Simulation summary

| Formula | Symmetry | Case | Method | Remark | Result |
|---|---|---|---|---|---|
| Cu₂GeK₂S₄ | P2/c | electrons | HSE06 + spin-orbit coupling | - | thermoelectric power (TEP) at room temperature with doping of 1e+18 per cubic centimetre -376 μV/K; thermoelectric power (TEP) at room temperature with doping of 1e+19 per cubic centimetre -189 μV/K; thermoelectric power (TEP) at room temperature with doping of 1e+20 per cubic centimetre -60 μV/K; thermoelectric power (TEP) at room temperature with doping of 1e+21 per cubic centimetre -48 μV/K |
| SrGa₂O₄ (strontium gallate) | P2₁/c | electrons | HSE06 + spin-orbit coupling | - | thermoelectric power (TEP) at room temperature with doping of 1e+18 per cubic centimetre -366 μV/K; thermoelectric power (TEP) at room temperature with doping of 1e+19 per cubic centimetre -179 μV/K; thermoelectric power (TEP) at room temperature with doping of 1e+20 per cubic centimetre -52 μV/K |
| MgF2 | Pbcn | electrons | r2SCAN + spin-orbit coupling | - | thermoelectric power (TEP) at room temperature with doping of 1e+18 per cubic centimetre -413 μV/K; thermoelectric power (TEP) at room temperature with doping of 1e+19 per cubic centimetre -221 μV/K; thermoelectric power (TEP) at room temperature with doping of 1e+20 per cubic centimetre -72 μV/K |
| CuGa3P2Se2 | P-4m2 | electrons | HSE06 + spin-orbit coupling | - | thermoelectric power (TEP) at room temperature with doping of 1e+18 per cubic centimetre -280 μV/K; thermoelectric power (TEP) at room temperature with doping of 1e+19 per cubic centimetre -150 μV/K; thermoelectric power (TEP) at room temperature with doping of 1e+20 per cubic centimetre -63 μV/K |
| CaSc₂O₄ (calcium scandium oxide) | Fd3̄m | electrons | HSE06 + spin-orbit coupling | - | thermoelectric power (TEP) at room temperature with doping of 1e+18 per cubic centimetre -531 μV/K; thermoelectric power (TEP) at room temperature with doping of 1e+19 per cubic centimetre -334 μV/K; thermoelectric power (TEP) at room temperature with doping of 1e+20 per cubic centimetre -153 μV/K; thermoelectric power (TEP) at room temperature with doping of 1e+21 per cubic centimetre -42 μV/K |
| RhAs₂ (rhodium diarsenide) | P2₁/c | holes | r2SCAN + spin-orbit coupling | The undoped crystal's own electrons and holes change the coefficient by 10 μV/K or more up to 10¹⁹ per cm³ at 600 K and up to 10²⁰ at 900 K, and the second set's often at heavier doping and lower temperature too. Those values hang on the gap, and on giving electrons and holes the same relaxation time. r2SCAN usually makes a gap too narrow. HSE06 gives these bands a gap of 0.68 eV | thermoelectric power (TEP) at room temperature with doping of 1e+18 per cubic centimetre 492 μV/K; thermoelectric power (TEP) at room temperature with doping of 1e+19 per cubic centimetre 304 μV/K; thermoelectric power (TEP) at room temperature with doping of 1e+20 per cubic centimetre 162 μV/K; thermoelectric power (TEP) at room temperature with doping of 1e+21 per cubic centimetre 52 μV/K |
| Ba₂Si (dibarium silicide) | Pnma | electrons | r2SCAN + spin-orbit coupling | The undoped crystal's own electrons and holes change the coefficient by 10 μV/K or more up to 10¹⁸ per cm³ at 300 K, up to 10¹⁹ at 600 K and up to 10²⁰ at 900 K, and the second set's often at heavier doping and lower temperature too. Those values hang on the gap, and on giving electrons and holes the same relaxation time. r2SCAN usually makes a gap too narrow. HSE06 gives these bands a gap of 0.32 eV | thermoelectric power (TEP) at room temperature with doping of 1e+18 per cubic centimetre -268 μV/K; thermoelectric power (TEP) at room temperature with doping of 1e+19 per cubic centimetre -164 μV/K; thermoelectric power (TEP) at room temperature with doping of 1e+20 per cubic centimetre -58 μV/K |
| Ba₂P₂S₆ (barium hexathiodiphosphate(IV)) | P2₁/c | electrons | HSE06 + spin-orbit coupling | - | thermoelectric power (TEP) at room temperature with doping of 1e+18 per cubic centimetre -661 μV/K; thermoelectric power (TEP) at room temperature with doping of 1e+19 per cubic centimetre -463 μV/K; thermoelectric power (TEP) at room temperature with doping of 1e+20 per cubic centimetre -264 μV/K; thermoelectric power (TEP) at room temperature with doping of 1e+21 per cubic centimetre -74 μV/K |
| Mg₅Sb₄Sr | P3̄m1 | electrons | HSE06 + spin-orbit coupling | - | thermoelectric power (TEP) at room temperature with doping of 1e+18 per cubic centimetre -514 μV/K; thermoelectric power (TEP) at room temperature with doping of 1e+19 per cubic centimetre -317 μV/K; thermoelectric power (TEP) at room temperature with doping of 1e+20 per cubic centimetre -132 μV/K; thermoelectric power (TEP) at room temperature with doping of 1e+21 per cubic centimetre -17 μV/K |
| CuLiO | I4/mmm | electrons | HSE06 + spin-orbit coupling | - | thermoelectric power (TEP) at room temperature with doping of 1e+18 per cubic centimetre -485 μV/K; thermoelectric power (TEP) at room temperature with doping of 1e+19 per cubic centimetre -290 μV/K; thermoelectric power (TEP) at room temperature with doping of 1e+20 per cubic centimetre -119 μV/K; thermoelectric power (TEP) at room temperature with doping of 1e+21 per cubic centimetre -30 μV/K |
| Cs₂PSe₅ | P1̄ | electrons | r2SCAN + spin-orbit coupling | - | thermoelectric power (TEP) at room temperature with doping of 1e+18 per cubic centimetre -569 μV/K; thermoelectric power (TEP) at room temperature with doping of 1e+19 per cubic centimetre -372 μV/K; thermoelectric power (TEP) at room temperature with doping of 1e+20 per cubic centimetre -185 μV/K; thermoelectric power (TEP) at room temperature with doping of 1e+21 per cubic centimetre -36 μV/K |
| Al₂B₂O₇Sn | R32 | electrons | r2SCAN + spin-orbit coupling | - | thermoelectric power (TEP) at room temperature with doping of 1e+18 per cubic centimetre -688 μV/K; thermoelectric power (TEP) at room temperature with doping of 1e+19 per cubic centimetre -490 μV/K; thermoelectric power (TEP) at room temperature with doping of 1e+20 per cubic centimetre -294 μV/K; thermoelectric power (TEP) at room temperature with doping of 1e+21 per cubic centimetre -119 μV/K |
| beta-selenious anhydride | Pmc2₁ | holes | HSE06 + spin-orbit coupling | - | thermoelectric power (TEP) at room temperature with doping of 1e+18 per cubic centimetre 619 μV/K; thermoelectric power (TEP) at room temperature with doping of 1e+19 per cubic centimetre 422 μV/K; thermoelectric power (TEP) at room temperature with doping of 1e+20 per cubic centimetre 230 μV/K; thermoelectric power (TEP) at room temperature with doping of 1e+21 per cubic centimetre 86 μV/K |
| FLaTe | P6₃/mmc | holes | r2SCAN + spin-orbit coupling | The undoped crystal's own electrons and holes change the coefficient by 10 μV/K or more up to 10¹⁸ per cm³ at 900 K, and the second set's often at heavier doping and lower temperature too. Those values hang on the gap, and on giving electrons and holes the same relaxation time. r2SCAN usually makes a gap too narrow. HSE06 gives these bands a gap of 1.36 eV | thermoelectric power (TEP) at room temperature with doping of 1e+18 per cubic centimetre 399 μV/K; thermoelectric power (TEP) at room temperature with doping of 1e+19 per cubic centimetre 210 μV/K; thermoelectric power (TEP) at room temperature with doping of 1e+20 per cubic centimetre 77 μV/K; thermoelectric power (TEP) at room temperature with doping of 1e+21 per cubic centimetre 39 μV/K |
| AlO₄SiTl | Pnma | electrons | r2SCAN + spin-orbit coupling | - | thermoelectric power (TEP) at room temperature with doping of 1e+18 per cubic centimetre -420 μV/K; thermoelectric power (TEP) at room temperature with doping of 1e+19 per cubic centimetre -228 μV/K; thermoelectric power (TEP) at room temperature with doping of 1e+20 per cubic centimetre -77 μV/K |
| Ge₂H₂Na₂O₈Sn | P1̄ | electrons | r2SCAN + spin-orbit coupling | - | thermoelectric power (TEP) at room temperature with doping of 1e+18 per cubic centimetre -381 μV/K; thermoelectric power (TEP) at room temperature with doping of 1e+19 per cubic centimetre -192 μV/K; thermoelectric power (TEP) at room temperature with doping of 1e+20 per cubic centimetre -58 μV/K |
| AgPbSm | P6₃mc | holes | HSE06 | - | thermoelectric power (TEP) at room temperature with doping of 1e+18 per cubic centimetre -14 μV/K; thermoelectric power (TEP) at room temperature with doping of 1e+19 per cubic centimetre -14 μV/K; thermoelectric power (TEP) at room temperature with doping of 1e+20 per cubic centimetre -13 μV/K; thermoelectric power (TEP) at room temperature with doping of 1e+21 per cubic centimetre 5 μV/K |
| Li₂O₂Pd | Immm | electrons | r2SCAN + spin-orbit coupling | - | thermoelectric power (TEP) at room temperature with doping of 1e+18 per cubic centimetre -587 μV/K; thermoelectric power (TEP) at room temperature with doping of 1e+19 per cubic centimetre -389 μV/K; thermoelectric power (TEP) at room temperature with doping of 1e+20 per cubic centimetre -201 μV/K; thermoelectric power (TEP) at room temperature with doping of 1e+21 per cubic centimetre -65 μV/K |
| D024 HfPt3 | P63/mmc | electrons | HSE06 + spin-orbit coupling | - | thermoelectric power (TEP) at room temperature with doping of 1e+18 per cubic centimetre -1 μV/K; thermoelectric power (TEP) at room temperature with doping of 1e+19 per cubic centimetre -2 μV/K; thermoelectric power (TEP) at room temperature with doping of 1e+20 per cubic centimetre -3 μV/K; thermoelectric power (TEP) at room temperature with doping of 1e+21 per cubic centimetre -9 μV/K |
| GeAs2Se4 | R-3m | holes | HSE06 + spin-orbit coupling | - | thermoelectric power (TEP) at room temperature with doping of 1e+18 per cubic centimetre 577 μV/K; thermoelectric power (TEP) at room temperature with doping of 1e+19 per cubic centimetre 380 μV/K; thermoelectric power (TEP) at room temperature with doping of 1e+20 per cubic centimetre 198 μV/K; thermoelectric power (TEP) at room temperature with doping of 1e+21 per cubic centimetre 67 μV/K |
| NaNbS₂ | P6₃/mmc | holes | r2SCAN + spin-orbit coupling | The undoped crystal's own electrons and holes change the coefficient by 10 μV/K or more up to 10¹⁹ per cm³ at 900 K, and the second set's often at heavier doping and lower temperature too. Those values hang on the gap, and on giving electrons and holes the same relaxation time. r2SCAN usually makes a gap too narrow. HSE06 gives these bands a gap of 1.12 eV | thermoelectric power (TEP) at room temperature with doping of 1e+18 per cubic centimetre 437 μV/K; thermoelectric power (TEP) at room temperature with doping of 1e+19 per cubic centimetre 243 μV/K; thermoelectric power (TEP) at room temperature with doping of 1e+21 per cubic centimetre 48 μV/K |
| SrAuScSe3 | P21/m | holes | r2SCAN + spin-orbit coupling | The undoped crystal's own electrons and holes change the coefficient by 10 μV/K or more up to 10¹⁹ per cm³ at 300 K, up to 10²⁰ at 600 K and up to 10²⁰ at 900 K, and the second set's often at heavier doping and lower temperature too. Those values, of which some even have their sign reversed, hang on the gap, and on giving electrons and holes the same relaxation time. r2SCAN usually makes a gap too narrow. HSE06 gives these bands a gap of 0.50 eV | thermoelectric power (TEP) at room temperature with doping of 1e+18 per cubic centimetre 22 μV/K; thermoelectric power (TEP) at room temperature with doping of 1e+19 per cubic centimetre 151 μV/K; thermoelectric power (TEP) at room temperature with doping of 1e+20 per cubic centimetre 97 μV/K; thermoelectric power (TEP) at room temperature with doping of 1e+21 per cubic centimetre 12 μV/K |
| wurtzstannite copper zinc tin sulphide | - | electrons | HSE06 + spin-orbit coupling | - | thermoelectric power (TEP) at room temperature with doping of 1e+18 per cubic centimetre -280 μV/K; thermoelectric power (TEP) at room temperature with doping of 1e+19 per cubic centimetre -113 μV/K; thermoelectric power (TEP) at room temperature with doping of 1e+20 per cubic centimetre -32 μV/K |
| Bi3O2S3 | I4/mmm | electrons | HSE06 + spin-orbit coupling | - | thermoelectric power (TEP) at room temperature with doping of 1e+18 per cubic centimetre -428 μV/K; thermoelectric power (TEP) at room temperature with doping of 1e+19 per cubic centimetre -231 μV/K; thermoelectric power (TEP) at room temperature with doping of 1e+20 per cubic centimetre -62 μV/K |